Simulation summary

| Compound | Symmetry | Functional | Remark | Net magnetic moment [μB/formula unit] |
|---|---|---|---|---|
| cesium potassium cobalt fluoride (CsK₂CoF₅) | P4/mbm | PBE+U | another spin order may be lower | 3.00 |
| CoV₂O₅F₂ | C2/m | r2SCAN+U | - | 0.00 |
| CaThAs2 | R-3m | r2SCAN+rVV10 | - | 0.00 |
| Rb2KVF6 | Fm-3m | DFT-PBEsol | - | 2.0 |
| yttrium iron gallium carbide (Y₂Fe₂Ga₂C) | C2/m | DFT-r2SCAN | - | 0.00 |
| FeCo6Pd | Pmm2 | OFR2 | another spin order may be lower | 13.00 |
| intermetallic PtNi₂ | Cmcm | DFT (LDA) | - | 1.63 |
| sodium iron aluminum oxide (NaFe₂Al₃O₉) | P-3 | DFT-r2SCAN | - | 0.00 |
| magnesium vanadium iodide (MgVI₄) | P2/m | rVV10 | another spin order may be lower | 3.0 |
| intermetallic Ni₃RhGa₄ | R3 | DFT-r2SCAN | - | 0.00 |
| nickel thorium telluride (NiThTe) | P-3m1 | r2SCAN+rVV10 | - | 0.00 |
| strontium cobalt tantalum oxide (Sr₃CoTaO₇) | Fmm2 | r2SCAN+U | - | 0.00 |
| zirconium niobium aluminum carbide (ZrNb₃Al₂C₂) | P3m1 | DFT-r2SCAN | - | 0.00 |
| AgSrTeF | P4/nmm | DFT-r2SCAN | - | 0.00 |
| intermetallic Pt₂In₃ | P-3m1 | DFT-r2SCAN | - | 0.00 |
| PbCd2O4 | Imma | DFT-HSE06 | - | 0.00 |